DFT results

Calculations on P4/nmm LaOF(100) on Im-3m Ta(110) with r2SCAN+rVV10 (remark: this method missed its lab check) yield a static permittivity of the film's bulk crystal along the normal of 14.9 and an electronic permittivity of the film's bulk crystal along the normal of 3.55. With r2SCAN+rVV10, we obtain for rhombohedral YOF(0001) on top of cubic TaC(100) (remark: this method missed its lab check) a static permittivity of the film's bulk crystal along the normal of 11.3 and an electronic permittivity of the film's bulk crystal along the normal of 3.11.